Calculated properties

compound, symmetry, functional, remark, result
Nb8NiRu3, C2/m, GGA-PBEsol, doubtful: it relaxed to a cell whose proportions differ from the given one's by over 8%, volume of the unit cell (Z = 2) 385.2 Å³
Na4SrCS, P-6m2, PET-MAD-S 1.6 (machine-learned potential), -, volume of the unit cell (7 atoms) 163.1 Å³
Mo7Si15BAsO48, P1, r2SCAN+U, -, volume of the unit cell (72 atoms) 850.3 Å³
C6H7AuN4, P-1, r2SCAN+rVV10, -, volume of the unit cell 394.6 Å³; number of formula units Z 2; volume per atom 10.96 Å³
WIr2Ni, I4/mmm, SevenNet-0 (machine-learned potential), -, volume of the unit cell 112.0 Å³; number of atoms in the cell 8
Ti7Ru5Os4Sb4, R3m, r²SCAN, -, volume of the unit cell (hexagonal axes) 972.0 Å³; number of formula units Z 3
Co13Ir2, P-1, r²SCAN, -, volume of the unit cell (15 atoms) 172.1 Å³
CoPdSi2, P4mm, GGA-PBE, -, volume of the unit cell (Z = 1) 51.57 Å³
Lu2Pd2Pb, P4/mbm, r²SCAN, -, volume of the unit cell (Z = 2) 212.8 Å³
Sb4Se3SI4, Pm, r2SCAN+rVV10, -, volume of the unit cell (Z = 1) 378.6 Å³; volume per atom 31.55 Å³
WC-type ZrSe, -, r2SCAN+SOC, -, volume of the unit cell (Z = 1) 40.24 Å³
B3N2As, I-4m2, GGA-PBE, -, volume of the unit cell (12 atoms) 99.47 Å³
Al2B5N4As3, Imm2, r2SCAN+rVV10, -, volume of the unit cell (28 atoms) 331.9 Å³
Cu4InGaAl2S8, Amm2, GGA-PBEsol, -, volume of the unit cell 599.9 Å³; number of atoms in the cell 32
ScNi4Al, Cmmm, vdW-DF3-opt1, -, volume of the unit cell (Z = 2) 154.7 Å³
AuCuFe2Sb2, P-4m2, MACE-MPA-0 (machine-learned potential), -, volume of the unit cell (Z = 1) 102.2 Å³